DFT results

Within PBEsol+DMFT, the Ti3S (010) surface [Cmcm] (9.2 Å thick film) is found to have an electronic specific heat coefficient C_el/T of 11.644 mJ/(mol K²).
Mg3Si4O10(OH)2 [P-1] was studied in r²SCAN+rVV10, where its vib. entropy (50 K) equals 8 J/(mol K), its vib. entropy (100 K) equals 40 J/(mol K), its vib. entropy (200 K) equals 147 J/(mol K), its vib. entropy (298 K) equals 256 J/(mol K), its vib. entropy (600 K) equals 525 J/(mol K) and its vib. entropy (1000 K) equals 760 J/(mol K). When Mg3Si4O10(OH)2 (P-1) is measured, the standard entropy is 260.83 J/(mol K) (298 K).
Ta3Si [P4_2/n] was studied in r2SCAN, where its vib. entropy (50 K) equals 11.6 J/(mol K), its vib. entropy (100 K) equals 42.0 J/(mol K), its vib. entropy (200 K) equals 91.6 J/(mol K), its vib. entropy (298 K) equals 126.4 J/(mol K), its vib. entropy (600 K) equals 192.4 J/(mol K) and its vib. entropy (1000 K) equals 242.8 J/(mol K).
Mo2RhIr [Pmm2] was studied in r2SCAN, where its energy above the ground-state hull equals 0.0 meV per atom, its E_coh equals 6.23 eV/atom, its DOS at E_F equals 0.69 per eV per atom, its bare Sommerfeld coefficient equals 6.48 mJ/(mol K²), its ρ equals 13.84 g/cm^3 and its spin-orbit-corrected formation energy per atom equals -0.270 eV/atom.
TiNbS4 [C2/m] was studied in r²SCAN+rVV10, where its energy above the ground-state hull equals 24 meV per atom, its E_coh equals 5.35 eV/atom, its DOS at E_F equals 0.39 per eV per atom, its bare Sommerfeld coefficient equals 5.52 mJ/(mol K²) and its ρ equals 3.85 g/cm^3.
ZrMo2Ga4 [I4/mmm] was studied in PBEsol+DMFT, where its electronic specific heat coefficient C_el/T equals 8.652 mJ/(mol K²).
LaPd2Zn [R-3m] was studied in r2SCAN, where its energy above the ground-state hull equals 8 meV per atom, its E_coh equals 4.18 eV/atom, its DOS at E_F equals 0.46 per eV per atom, its bare Sommerfeld coefficient equals 4.36 mJ/(mol K²) and its ρ equals 8.45 g/cm^3.
GaVO4 (gallium vanadate) [Cc] was studied in a learned potential, harmonic, at constant volume, without any electrons' part, on a structure that the potential relaxed and DFT didn't, where its constant-volume heat capacity C_V at 298 K (MLIP, harmonic approximation) equals 106.2 J/(mol K).
tetragonal potassium azide (KN3) was studied in r2SCAN, where its heat capacity at 50 K and constant volume equals 24.0 J/(mol K), its heat capacity at 100 K and constant volume equals 48.8 J/(mol K), its heat capacity at 200 K and constant volume equals 64.4 J/(mol K), its heat capacity at 298 K and constant volume equals 72.0 J/(mol K), its heat capacity at 600 K and constant volume equals 84.4 J/(mol K) and its heat capacity at 1000 K and constant volume equals 91.6 J/(mol K).
Within PBEsol+DMFT, a 2D sheet of Ni5SiSe2 [I4/mmm] (1-layer) is found to have an electronic specific heat coefficient C_el/T of 11.824 mJ/(mol K²).
o-zirconium ruthenium phosphide (ZrRuP) was studied in r2SCAN, where its energy above the ground-state hull equals 0.0 meV per atom, its E_coh equals 6.34 eV/atom, its DOS at E_F equals 0.60 per eV per atom, its bare Sommerfeld coefficient equals 4.23 mJ/(mol K²) and its ρ equals 8.10 g/cm^3.
HfCuGe2 [P4/nmm] was studied in r2SCAN, where its vib. entropy (50 K) equals 12.0 J/(mol K), its vib. entropy (100 K) equals 45.2 J/(mol K), its vib. entropy (200 K) equals 100.4 J/(mol K), its vib. entropy (298 K) equals 137.2 J/(mol K), its vib. entropy (600 K) equals 205.2 J/(mol K) and its vib. entropy (1000 K) equals 255.6 J/(mol K).
Within r²SCAN+rVV10, La2TeS2 [P-3m1] is found to have a heat capacity at 50 K and constant volume of 46.5 J/(mol K), a heat capacity at 100 K and constant volume of 84.5 J/(mol K), a heat capacity at 200 K and constant volume of 111.0 J/(mol K), a heat capacity at 298 K and constant volume of 118.0 J/(mol K), a heat capacity at 600 K and constant volume of 123.0 J/(mol K) and a heat capacity at 1000 K and constant volume of 124.0 J/(mol K).
Ca2RhCu2 [Immm] was studied in r2SCAN, where its energy above the ground-state hull equals 30 meV per atom, its E_coh equals 3.73 eV/atom, its DOS at E_F equals 0.43 per eV per atom, its bare Sommerfeld coefficient equals 5.10 mJ/(mol K²) and its ρ equals 5.29 g/cm^3.
AuAl2 with In substituted for 6 of the 14 Al atoms was studied in r2SCAN, where its relative formation volume ΔV_f/V_elements equals 4.57 %, its formation enthalpy ΔH_f equals -0.3635 eV/atom and its energy relative to the lowest-energy decomposition products equals 0.0465 eV/atom.
NbNi15Ge4 [P4/mmm] was studied in r2SCAN, where its energy above the ground-state hull equals 4 meV per atom, its E_coh equals 4.84 eV/atom, its DOS at E_F equals 0.21 per eV per atom, its bare Sommerfeld coefficient equals 10.0 mJ/(mol K²) and its ρ equals 9.34 g/cm^3.